Calculated properties

Pd2Pt3 (110) surface (I4/mmm), d_slab = 3.9 Å | DFT (PBEsol) | E_surf 2.2 J/m2
Ga2Te5(100) with a NiAl(111) overlayer | r2SCAN+rVV10 | shortest nearest-neighbour distance across the interface 2.54 Å | interface dipole -0.192 eV